DFT results

- Hg2SnSe4 in I-4, no. 82: r²SCAN+rVV10 hole effective mass in the ab plane 0.59 m_0, hole mass parallel to the c-axis 0.65 m_0
- Ca8P5Br in I-4: r2SCAN hole effective mass in the ab plane 0.71 m_0, hole mass parallel to the c-axis 1.0 m_0
- C5H4O2 in Pna21: r²SCAN+rVV10 hole mass along the b-axis 15 m_0, hole mass parallel to the c-axis 27 m_0
- SrSnIrO6 in P-31c, no. 163: r2SCAN hole effective mass in the ab plane 2.6 m_0, hole mass parallel to the c-axis 4.1 m_0